Calculated properties

According to DFT (r2SCAN), Mn2 O8 Te3 (space group C2/c) has a cell volume V of 815.4 Å³, a number of formula units Z of 4 and a volume per atom of 15.68 Å³. At the DFT (r2SCAN) level, In2 Po3 Th3 (space group P4/mmm) shows a cell volume V of 273.9 Å³ and a number of atoms in the cell of 8. According to PET-MAD-S 1.6+D3(BJ) (machine-learned potential), Ge1 P6 Si2 Zn3 (space group C2) has a cell volume V (24 atoms) of 454.6 Å³. According to rev-vdW-DF2, 1T-PtSe$_{2}$ has a cell volume V (3 atoms) of 61.66 Å³ and a volume per atom of 20.55 Å³. At the DFT (r2SCAN) level, C1 Li1 Y3 (space group Pm-3m) shows a cell volume V of 123.9 Å³ and a number of formula units Z of 1. According to DFT-PBEsol, In4 N1 Sb3 (space group R3m) has a cell volume V (hexagonal axes, Z = 3) of 707.3 Å³. At the r2SCAN+rVV10 level, Ba2 S6 Ti1 W1 (space group P-3m1) shows a cell volume V of 224.6 Å³ and a number of formula units Z of 1. According to B3LYP, In1 Na1 O6 Te2 (space group Pbca) has a cell volume V of 1270 Å³, a number of formula units Z of 8 and a volume per atom of 15.87 Å³. According to r2SCAN+SOC, C1 N5 Ta5 V1 (space group P3m1) has a cell volume V (Z = 1) of 126.4 Å³. According to DFT (r2SCAN), Cl6 Mg1 Na4 (space group R-3c) has a cell volume V (hexagonal axes) of 1492 Å³, a number of formula units Z of 6 and a volume per atom of 22.61 Å³. At the DFT (r2SCAN) level, Bi4 Ni6 O19 (space group I23) shows a cell volume V (58 atoms) of 619.4 Å³. According to DFT-PBEsol, Ag1 Cr1 Se1 Te1 (space group R3m) has a cell volume V (hexagonal axes, Z = 3) of 314.5 Å³ and a volume per atom of 26.21 Å³. According to r2SCAN+rVV10, Ba6 Cl1 F2 N3 (space group P-3m1) has a cell volume V of 288.1 Å³ and a number of formula units Z of 1. At the r2SCAN+U level, Cu1 Ni2 O4 (space group C2/c) shows a cell volume V (Z = 4) of 282.5 Å³. At the hybrid DFT (HSE06) level, Au3 C6 Cs2 K1 (space group C2/m) shows a cell volume V of 686.2 Å³ and a number of atoms in the cell of 24. According to DFT (r2SCAN), Si2 V1 (space group Fddd) has a cell volume V of 300.2 Å³ and a number of formula units Z of 8. At the DFT-PBEsol level, Cd4 Hg1 Se1 Te4 (space group I-4) shows a cell volume V of 658.4 Å³, a number of formula units Z of 2 and a volume per atom of 32.92 Å³. At the DFT (r2SCAN) level, Hf5Mn4Fe (space group P4/mmm) shows a cell volume V (10 atoms) of 168.6 Å³ and a volume per atom of 16.86 Å³. According to DFT (r2SCAN), Mn3 S4 (space group P-1) has a cell volume V of 128.0 Å³ and a number of formula units Z of 1. According to DFT-PBEsol, Co2 Ta1 Ti1 (space group P4/mmm) has a cell volume V (Z = 1) of 53.38 Å³ and a volume per atom of 13.35 Å³. According to MACE-MPA-0 (machine-learned potential), Ag2 Al1 Ga1 Sc2 (space group Amm2) has a cell volume V of 228.0 Å³ and a number of formula units Z of 2. According to DFT (r2SCAN), In3 Ir1 Rh1 Ti3 (space group P-6) has a cell volume V (8 atoms) of 141.0 Å³ and a volume per atom of 17.62 Å³. At the DFT (r2SCAN) level, O4 Si1 Ta1 (space group P-1) shows a cell volume V (72 atoms) of 910.1 Å³. At the r2SCANh level, Cr1 Mg3 S4 (space group I4/mcm) shows a cell volume V of 556.2 Å³, a number of atoms in the cell of 32 and a volume per atom of 17.38 Å³.